Simulation summary

formula  space group  functional  result
KICl2 (potassium dichloroiodate)  Pbca  r2SCAN with spin-orbit coupling  r2SCAN spin splitting at the valence band maximum 0.000 meV; valence-band-edge Rashba constant calculated with r²SCAN 0.00 eV Å; CB-edge spin splitting Δc from r2SCAN 0.000 meV; r2SCAN Rashba coefficient αR at the CBM 0.00 eV Å; valley splitting Δv of the valence band edge at the r²SCAN level 0.000 meV
Rb2LiInF6  Fm-3m  PBE0  calculated Eg (direct) 8.56 eV; density 4.47 g/cm³; energy relative to competing phases -1 meV per atom